DFT results

crystal, space group, functional, result
Y3Ni3Zn, Cmcm, DFT-r2SCAN, resistivity times mean free path along worst axis 34.1 ×10⁻¹⁶ Ω m²
orthorhombic Bi4In2Ca3, "Pnnm, no. 58", r2SCAN+rVV10, resistivity times mean free path along worst axis 764 ×10⁻¹⁶ Ω m²
tetragonal AgPd3Ba2Sb4, "P-4m2, no. 115", r2SCAN+rVV10, resistivity times mean free path along worst axis 31.5 ×10⁻¹⁶ Ω m²
CeIrIn, P-62m, DFT-r2SCAN, resistivity times mean free path along worst axis 31.2 ×10⁻¹⁶ Ω m²
SrCaZn2, Pmc21, DFT-r2SCAN, resistivity times mean free path along worst axis 36.1 ×10⁻¹⁶ Ω m²
Sc3ZnO, Cmcm, DFT-r2SCAN, resistivity times mean free path along worst axis 136 ×10⁻¹⁶ Ω m²
monoclinic ZnMo2Ti6, "C2/m, no. 12", DFT-r2SCAN, resistivity times mean free path along worst axis 25.4 ×10⁻¹⁶ Ω m²; spin polarisation of current -1 %
La3Ga2Si3, Cmcm, DFT-r2SCAN, resistivity times mean free path along worst axis 45.0 ×10⁻¹⁶ Ω m²; spin polarisation of current -6 %
orthorhombic Ga6AgSc, "Cmmm, no. 65", DFT-r2SCAN, resistivity times mean free path along worst axis 14.1 ×10⁻¹⁶ Ω m²
tetragonal Al5Y4Ca, "P4/mmm, no. 123", DFT-r2SCAN, resistivity times mean free path along worst axis 46.0 ×10⁻¹⁶ Ω m²
rhombohedral Ag8PdCa3, "R3m, no. 160", DFT-r2SCAN, resistivity times mean free path along worst axis 17.6 ×10⁻¹⁶ Ω m²
orthorhombic AuCoSc3, "Fmmm, no. 69", DFT-r2SCAN, resistivity times mean free path along worst axis 35.1 ×10⁻¹⁶ Ω m²
orthorhombic IrNi2Sr2, "Immm, no. 71", DFT-r2SCAN, resistivity times mean free path along worst axis 145 ×10⁻¹⁶ Ω m²; spin polarisation of current -5 %
Ca2Pt3Al4Ge, P-4m2, DFT-r2SCAN, resistivity times mean free path along worst axis 36.5 ×10⁻¹⁶ Ω m²
orthorhombic Pt5Ti, "Cmmm, no. 65", DFT-r2SCAN, resistivity times mean free path along worst axis 14.5 ×10⁻¹⁶ Ω m²
tetragonal GaNbIr2, "I4/mmm, no. 139", DFT-r2SCAN, resistivity times mean free path along worst axis 44.2 ×10⁻¹⁶ Ω m²